{"formula": "RhPd", "sg": "I4₁/amd, No. 141", "xc": "WC", "volume per atom [Å³ per atom]": 14.2}
{"formula": "Ba4PtPd", "sg": "C2/m", "xc": "optB88-vdW+U+SOC", "calculated electronic band gap [eV]": 0.00}
{"formula": "baria (BaO)", "sg": "P6₃/m, No. 176", "xc": "PBEsol", "volume per atom [Å³ per atom]": 31.0}
{"formula": "Mg4LaZn", "sg": "Pmma", "xc": "r²SCAN", "remark": "doubtful: it includes the strain energy of another functional's geometry", "enthalpy of formation [eV per atom]": -0.15}
{"formula": "Ba₂Pb", "sg": "Pnma, No. 62", "xc": "r²SCAN", "rigidity modulus [GPa]": 10.8, "E [GPa]": 27.6, "Poisson's coefficient ν": 0.27, "calculated density [g/cm^3]": 5.88, "modulus of hydrostatic compression [GPa]": 19.6, "universal elastic anisotropy index": 0.52}
{"formula": "YPd2In", "sg": "P63/mmc", "xc": "r²SCAN", "bulk elastic modulus [GPa]": 109}
{"formula": "KHBr₂", "sg": "P6₃/mmc, No. 194", "xc": "PBEsol", "low-frequency dielectric constant": 6.7}
{"formula": "BaPr2ZnO5", "sg": "I4/mcm", "case": "(102) surface, ending in Pr over O, from the bulk band edges", "xc": "r²SCAN", "remark": "4f levels left out", "surface ionization potential (IP) [eV]": 4.23}
{"formula": "Ba₂CuAu₆Ga", "sg": "R3̄m, No. 166", "xc": "r²SCAN", "average Bader volume of Ba [Å³]": 27.5, "average Bader volume of Cu [Å³]": 13.3, "average Bader volume of Au [Å³]": 26.6, "average Bader volume of Ga [Å³]": 12.8}
{"formula": "Mo2Ge", "sg": "P-31m", "xc": "HSE06", "remark": "doubtful: it relaxed to a cell whose proportions differ from the given one's by over 8%", "calculated electronic band gap [eV]": 0.00}
{"formula": "K₂LiBe₂F₇", "sg": "P4̄2₁m, No. 113", "xc": "HSE06", "calculated lowest direct bandgap [eV]": 9.64, "calculated Eg (with SOC) [eV]": 9.50}
{"formula": "AgSeS2O8", "sg": "C2/m", "xc": "HSE06", "ε_inf": 3.56, "refr. index": 1.89, "double refraction": 0.240, "below-gap reflectance": 0.094, "clamped-ion polarisability [Å³ per formula unit]": 17.7}
{"formula": "La₂Pd₃CuAs₄", "sg": "P4̄m2, No. 115", "xc": "r²SCAN", "worst-axis ρ0λ [×10⁻¹⁶ Ω m²]": 43.0}
{"formula": "Mg2Ga3Al3", "sg": "Pmmm", "xc": "r²SCAN", "volume-specific absorption cross-section σ_abs/V of a small sphere in H₂O (400–700 nm) [μm²/μm³]": 3.9, "volume-specific absorption cross-section σ_abs/V of a small sphere in H₂O (700–1350 nm) [μm²/μm³]": 1.4}
{"formula": "Co₄Al₃GaGe₄", "sg": "I4mm, No. 107", "xc": "PBEsol", "lowest Γ-point phonon frequency excluding acoustic modes (imaginary reported as negative) [cm^-1]": 116.4}
{"formula": "SnPb₃C₂Ge₂", "sg": "Pmm2, No. 25", "case": "under biaxial strain of -0.8% in the (001) plane", "xc": "HSE06", "density of electronic states g(E) within roughly 0.2 eV on either side of the Fermi level [states/eV per atom]": 0.210, "E(ε) − E(0) [meV per atom]": 1.040, "average in-plane stress (tensile positive) [GPa]": -0.900}
{"formula": "amorphous Si₀.₆₁Al₀.₂₃Ge₀.₁₆O₁.₈₉", "xc": "r2SCAN with HSE06's shift", "remark": "a learned potential made the glass", "calculated band gap energy by the Tauc method [eV]": 5.399, "n (λ = 633 nm)": 1.532}
{"formula": "Ca3Ni4Ga4", "sg": "I-43m", "xc": "r²SCAN", "bulk elastic modulus [GPa]": 87}
{"formula": "AgAlSe2", "sg": "P3m1", "case": "+1.5% uniaxial strain along [1-100], other dimensions held", "xc": "CHGNet 0.3.0 (machine-learned potential)", "remark": "doubtful: this method may have relaxed the cell to another structure than the given one; without LO-TO splitting", "maximum zone-center phonon frequency (no LO-TO splitting) [cm^-1]": 311}
{"formula": "ZnRhF6", "sg": "R-3", "xc": "r2SCAN with spin-orbit coupling, self-consistent", "remark": "hardly tested for such a crystal", "magnetic anisotropy constant K (r²SCAN, self-consistent) [MJ/m³]": -8.89, "self-consistent r2SCAN magnetic anisotropy energy per magnetic atom [meV]": -5.421}
{"formula": "PrGdV₂O₈", "sg": "I4̄m2, No. 119", "xc": "r²SCAN", "remark": "4f levels left out", "energy above the convex hull [meV per atom]": 6, "calculated density [g/cm^3]": 5.11, "net moment μ_net not counting the praseodymium 4f electrons [μB per formula unit]": 7}
{"formula": "BeCdSe₂", "sg": "Pna2₁, No. 33", "xc": "r2SCAN+D3(BJ)", "hole eff. mass (directional harmonic avg.) [m_e]": 0.423}
{"formula": "Ag₃Hf/amorphous Al₂O₃ interface", "xc": "r²SCAN", "remark": "a learned potential made the glass; this method failed a lab check: effective work function on HfO₂", "eWF [eV]": 3.93}
{"formula": "Mg₂Hg₃ZnS₆", "sg": "P3m1, No. 156", "case": "at a pressure of 0.5 GPa", "xc": "MACE-MPA-0+D3(BJ) (machine-learned potential)", "volume per atom [Å³ per atom]": 23.5}
{"formula": "HfGeF₆", "sg": "Fm3̄m, No. 225", "xc": "r²SCAN", "closest Hf–F contact distance [Å]": 2.00, "closest Ge–F contact distance [Å]": 2.24}
{"formula": "PbTa/amorphous Al₂O₃ interface", "xc": "r2SCAN with HSE06 band edges", "remark": "a learned potential made the glass; doubtful", "hole barrier height [eV]": 4.04}
{"formula": "Rb₂SbB₃O₈", "sg": "P2₁/c, No. 14", "xc": "r2SCANh", "calculated electronic band gap [eV]": 5.55}
{"formula": "PbAs2I8", "sg": "P-1", "xc": "r2SCAN+rVV10", "6s orbital population per Pb atom (occupied states)": 2.0, "centroid of the occupied Pb 6s PDOS (E_VBM = 0) [eV]": -6.86, "6p orbital population per Pb atom (occupied states)": 1.6, "4s orbital population per As atom (occupied states)": 1.9, "centroid of the occupied As 4s PDOS (E_VBM = 0) [eV]": -10.51, "4p orbital population per As atom (occupied states)": 2.8}
{"formula": "Sr₂BiAsO₂Te₃", "sg": "Cm, No. 8", "xc": "HSE12s", "calculated minimum vertical band gap [eV]": 1.468}
{"formula": "Cu2ZnSnSe4", "sg": "I-42m", "case": "Sb on Sn's site", "xc": "r2SCAN with HSE06 band edges", "FWHM at 300 K of the luminescence from hole capture by a centre of charge 0 [eV]": 0.22}
{"formula": "NiCu₂Au", "sg": "P4/mmm, No. 123", "xc": "r²SCAN", "real dielectric function ε1(633 nm)": -11, "optical dielectric constant (imaginary part, 633 nm)": 18}
{"formula": "AgCuCdGeSe₄", "sg": "I4̄, No. 82", "xc": "r2SCAN+rVV10", "bulk elastic modulus [GPa]": 62}